First-principles data

Within PBEsol, Hg2Be3S2Se3 in R3m is found to have a cell volume V (hexagonal axes) of 601.0 Å³, a number of atoms in the cell of 30 and a volume per atom of 20.03 Å³. skippenite (Bi2Se2Te) in R-3m was studied in r2SCAN+rVV10, where its cell volume V (hexagonal axes, 15 atoms) equals 464.2 Å³.